First-principles data

r²SCAN run on AuSi (#12) finished: E above hull = 0.0 meV per atom, atomisation energy per atom = 4.06 eV per atom, electronic density of states at the Fermi level N(EF) = 0.08 per eV per atom, bare Sommerfeld coefficient = 0.38 mJ/(mol K²), density = 9.93 g/cm³, formation enthalpy with spin-orbit coupling = -0.038 eV per atom
r²SCAN run on Pd6Pt2Au3 (#2) finished: E above hull = 46 meV per atom, atomisation energy per atom = 4.23 eV per atom, electronic density of states at the Fermi level N(EF) = 1.00 per eV per atom, bare Sommerfeld coefficient = 26.0 mJ/(mol K²), density = 15.6 g/cm³, formation enthalpy with spin-orbit coupling = -0.042 eV per atom
r²SCAN run on TiPd12Al3 (#123) finished: E above hull = 29 meV per atom, atomisation energy per atom = 4.67 eV per atom, electronic density of states at the Fermi level N(EF) = 0.64 per eV per atom, bare Sommerfeld coefficient = 24.2 mJ/(mol K²), density = 10.01 g/cm³
r²SCAN run on TiRhPdSn (#119) finished: E above hull = 46 meV per atom, atomisation energy per atom = 5.03 eV per atom, electronic density of states at the Fermi level N(EF) = 0.28 per eV per atom, bare Sommerfeld coefficient = 2.64 mJ/(mol K²), density = 9.77 g/cm³, formation enthalpy with spin-orbit coupling = -0.658 eV per atom